Pb<sub>10</sub>Pd<sub>2</sub>Cs<sub>3</sub> in Amm2
functional: r2SCAN+rVV10
unit cell volume (30 atoms): 1317 Å³

MnNi4Si6 in I-42m
functional: PBEsol
cell volume (Z = 2): 287.9 Å³

GaTaMnC in P-3m1
functional: r2SCAN
unit-cell volume (Z = 2): 102.9 Å³
volume per atom: 12.86 Å³

Cu<sub>2</sub>Pt in I4/mmm
functional: optPBE-vdW
unit cell volume: 80.50 Å³
number of atoms in the cell: 6

Sn<sub>2</sub>NiPtZr<sub>2</sub> in R3m
functional: PBE
volume of the conventional unit cell (hexagonal axes): 372.4 Å³
number of atoms in the cell: 18

Ga<sub>5</sub>P<sub>2</sub>As<sub>3</sub> in Imm2
functional: PET-OMat-S (machine-learned potential)
cell volume V: 451.5 Å³
number of formula units Z: 2

InBAl<sub>2</sub>P<sub>4</sub> in P3m1
functional: PET-MAD-S 1.6 (machine-learned potential)
unit cell volume (Z = 1): 156.2 Å³

Nb<sub>2</sub>AlLi<sub>7</sub>O<sub>10</sub> in P-1
functional: r2SCAN
volume of the unit cell: 177.2 Å³
number of formula units Z: 1

AgSbO3 in C2/m
functional: SCAN
unit cell volume (20 atoms): 285.0 Å³

Co3Cu2Al8 in Cmmm
functional: PET-OMat-S (machine-learned potential)
volume of the conventional unit cell: 374.6 Å³
number of atoms in the cell: 26

Sn<sub>5</sub>Sr in P6/mmm
functional: PET-OMAD-S (machine-learned potential)
cell volume V: 165.8 Å³
number of atoms in the cell: 6

LuFrSe<sub>2</sub> in R-3m
functional: r2SCAN
unit cell volume (hexagonal axes): 385.0 Å³
number of formula units Z: 3

C<sub>5</sub>H<sub>11</sub>F<sub>3</sub>N<sub>2</sub> in P-1
functional: r2SCAN+rVV10
conventional cell volume: 345.7 Å³
number of atoms in the cell: 42

SnNiPt<sub>2</sub> in P4/mmm
functional: PET-OMat-S (machine-learned potential)
volume of the unit cell (4 atoms): 62.25 Å³
volume per atom: 15.56 Å³

AlYSc<sub>2</sub>O<sub>6</sub> in P-6m2
functional: SevenNet-l3i5 (machine-learned potential)
unit cell volume (10 atoms): 125.9 Å³
volume per atom: 12.59 Å³

Al2SeS in P-6m2
functional: PBEsol+D3(BJ)
volume of the unit cell: 175.3 Å³
number of formula units Z: 2

sodium octafluorotantalate in C2/c
functional: PET-OMat-S+D3(BJ) (machine-learned potential)
conventional cell volume (Z = 4): 598.9 Å³

TlYCrCl6 in C2
functional: r2SCAN+U+rVV10
unit cell volume (Z = 2): 529.0 Å³

AlZn<sub>3</sub>Li<sub>2</sub> in R-3m
functional: r2SCAN+D3(BJ)
volume of the unit cell (hexagonal axes): 277.0 Å³
number of formula units Z: 3

Ca2Ga2Se2S3 in P-3m1
functional: vdW-DF-cx
volume of the unit cell (Z = 1): 215.4 Å³

CdZnSe2 in P63mc
functional: PBE
conventional cell volume: 213.5 Å³
number of formula units Z: 2

Ca<sub>3</sub>BaO<sub>4</sub> in P6<sub>3</sub>/mmc
functional: PET-OMat-S+D3(BJ) (machine-learned potential)
unit cell volume: 254.5 Å³
number of formula units Z: 2

AuLuO<sub>2</sub> in R-3m
functional: r2SCAN
unit-cell volume (hexagonal axes, Z = 3): 189.0 Å³
volume per atom: 15.75 Å³

nickel selenate in Cmcm
functional: r2SCAN
volume of the unit cell: 277.9 Å³
number of atoms in the cell: 24

Cd<sub>3</sub>Mg<sub>2</sub>Se<sub>2</sub>Te<sub>3</sub> in Imm2
functional: r2SCAN
unit cell volume (20 atoms): 637.2 Å³

NiRuGeSi in Pmn2<sub>1</sub>
functional: SevenNet-l3i5 (machine-learned potential)
unit cell volume (Z = 2): 109.7 Å³

NiSi<sub>2</sub>S<sub>5</sub> in P-1
functional: r2SCAN+rVV10
cell volume V (Z = 4): 634.9 Å³
volume per atom: 19.84 Å³

magnesium titanate in C2/m
functional: r2SCAN
volume of the conventional unit cell (Z = 4): 208.7 Å³
volume per atom: 10.44 Å³

K5AuAs2 in R-3m
functional: PBEsol
volume of the unit cell (hexagonal axes, Z = 3): 751.1 Å³
volume per atom: 31.29 Å³

Al<sub>3</sub>GaBSb<sub>5</sub> in R3m
functional: PBEsol
unit-cell volume (hexagonal axes, 30 atoms): 807.9 Å³
volume per atom: 26.93 Å³

MoTiN in P3m1
functional: PBEsol
conventional cell volume (Z = 1): 35.89 Å³
volume per atom: 11.96 Å³

SnGeSi<sub>2</sub>O<sub>8</sub> in Pm
functional: r2SCAN+D3(BJ)-ATM
unit cell volume (12 atoms): 109.6 Å³
volume per atom: 9.135 Å³